{"compound": "Rb2Ga2O(BO3)2", "space_group": "P2_1/c, monoclinic", "method": "r2SCAN", "unit cell volume [Å³]": 791.4, "number of formula units Z": 4}
{"compound": "Al2B2N3Sb", "space_group": "Amm2, orthorhombic", "method": "PBEsol", "unit cell volume (Z = 2) [Å³]": 227.6}